First-principles data

Compound; Space group; Method; Result
MoIr; P4/mmm, tetragonal; DFT-PBEsol; "unit-cell volume 29.09 Å³; number of formula units Z 1"
Sc₃Zn₄Si₂; P6̄2m, hexagonal; DFT-HSE06; "unit-cell volume (9 atoms) 150.2 Å³; volume per atom 16.69 Å³"
InNbP₂I₂; P2/m, monoclinic; PBE+D3(BJ); "unit-cell volume 155.2 Å³; number of formula units Z 1"
Na₃MgPd₂Cd₄; P4/mbm, tetragonal; DFT-r2SCAN; "unit-cell volume 438.2 Å³; number of formula units Z 2; volume per atom 21.91 Å³"
Hg₂BeTe₃; Imm2, orthorhombic; r2SCAN+rVV10; "unit-cell volume (12 atoms) 359.9 Å³; volume per atom 29.99 Å³"
TbAl₂Ge₂; P3̄m1, trigonal; DFT-r2SCAN; unit-cell volume (5 atoms) 103.5 Å³
LaPtNiIn₂; P4/nmm, tetragonal; PET-OMat-S (machine-learned potential); unit-cell volume (Z = 2) 221.7 Å³
YHfPd6; P63/mmc; DFT-r2SCAN; "unit-cell volume 263.2 Å³; number of atoms in the cell 16"
CuTi₃PS₄; P2/m, monoclinic; DFT-r2SCAN; "unit-cell volume 300.1 Å³; number of atoms in the cell 18; volume per atom 16.67 Å³"
NbRuAl; Cmcm, orthorhombic; DFT-PBEsol; "unit-cell volume 186.5 Å³; number of atoms in the cell 12"
BaSrInGaAl₂; Imm2, orthorhombic; HSE12; "unit-cell volume (24 atoms) 681.1 Å³; volume per atom 28.38 Å³"
rhombohedral BaTiO₃; R3m, rhombohedral; DFT-r2SCAN; "unit-cell volume (hexagonal axes) 194.9 Å³; number of atoms in the cell 15"
HgBi₂; P3̄m1, trigonal; PBEsol+D3; unit-cell volume (Z = 1) 89.39 Å³
Sc₂PdAg; Immm, orthorhombic; r2SCAN+D3(BJ)-ATM; unit-cell volume (8 atoms) 149.0 Å³
Ag₃Al₅S₉; Cc, monoclinic; r2SCAN+rVV10; "unit-cell volume 1444 Å³; number of formula units Z 4"
TiRu₃Al₂; P3̄m1, trigonal; MACE-MPA-0 (machine-learned potential); unit-cell volume (Z = 1) 83.92 Å³
NaAlP₂S₆; Fdd2, orthorhombic; DFT-r2SCAN; "unit-cell volume (80 atoms) 1886 Å³; volume per atom 23.57 Å³"
Sc₅Pt₆Al; Immm, orthorhombic; DFT-r2SCAN; unit-cell volume (24 atoms) 411.6 Å³
TaRh3; P63/mmc; DFT-HSE06; unit-cell volume (8 atoms) 113.9 Å³
Ca₂RhSi₃; Fmmm, orthorhombic; DFT-r2SCAN; unit-cell volume (Z = 8) 994.1 Å³
ZrAu; P4/mmm, tetragonal; DFT-r2SCAN; "unit-cell volume 39.10 Å³; number of atoms in the cell 2"
NiAl₅; Amm2, orthorhombic; DFT-PBEsol; "unit-cell volume 176.9 Å³; number of atoms in the cell 12"
CoPd₁₁Si₆; Amm2, orthorhombic; DFT-r2SCAN; "unit-cell volume 502.6 Å³; number of formula units Z 2; volume per atom 13.96 Å³"
SrCuSb; P6₃/mmc, hexagonal; DFT-r2SCAN; unit-cell volume (Z = 2) 156.6 Å³